First-principles data

r²SCAN with HSE06's shift gives a-Se$_{0.84}$As$_{0.11}$Ge$_{0.05}$ (remark: a learned potential made the glass) a refractive index at 1550 nm of 2.714. r²SCAN with HSE06's shift predicts that a-Se$_{0.68}$S$_{0.19}$Si$_{0.13}$ (remark: a learned potential made the glass) has a refractive index at 1550 nm of 2.340. r²SCAN with HSE06's shift predicts that a-Se$_{0.55}$Ge$_{0.26}$In$_{0.19}$ (remark: a learned potential made the glass) has a refractive index at 1550 nm of 3.252. r²SCAN with HSE06's shift predicts that a-Se$_{0.42}$As$_{0.26}$Sb$_{0.18}$Ge$_{0.14}$ (remark: a learned potential made the glass) has a refractive index at 1550 nm of 3.590. r²SCAN with HSE06's shift predicts that amorphous Ge39Se33S28 (remark: a learned potential made the glass) has a refractive index at 1550 nm of 2.588. r²SCAN with HSE06's shift gives a-Ge$_{0.45}$Se$_{0.39}$Ga$_{0.16}$ (remark: a learned potential made the glass) a refractive index at 1550 nm of 3.952. r²SCAN with HSE06's shift predicts that amorphous Si19Ge16Se65 (remark: a learned potential made the glass) has a refractive index at 1550 nm of 2.254. r²SCAN with HSE06's shift gives a-Te$_{0.65}$Se$_{0.22}$P$_{0.13}$ (remark: a learned potential made the glass) a refractive index at 1550 nm of 4.397.